First-principles data

scandium nickel germanide Sc₃Ni₄Ge₄ (Immm, #71)
functional: r2SCAN
volume-normalised absorption cross-section of a small spherical particle in water over 400–700 nm: 14 μm²/μm³
volume-normalised absorption cross-section of a small spherical particle in water over 700–1350 nm: 4.4 μm²/μm³

magnesium cadmium sulfide MgCd₄S₅ (I4̄, #82)
functional: r2SCAN+rVV10
E above hull: 14 meV per atom
cohesive energy (E_coh): 3.21 eV per atom
ρ: 4.30 g/cm^3

sodium orthoplumbate (Na₄PbO₄) (P1̄, #2), manganese dopant on a lead site
functional: r2SCAN with HSE06 band edges
remark: further charges may be stable
spectral width of the emission at T = 300 K (e⁻ capture, initial q = +2): 0.66 eV

strontium copper arsenide SrCu₅As₃ (Cmcm, #63)
functional: r2SCAN
nearest-neighbour Cu–As distance: 2.40 angstrom
minimum Cu–Cu interatomic distance: 2.47 angstrom
nearest-neighbour Sr–As distance: 3.18 angstrom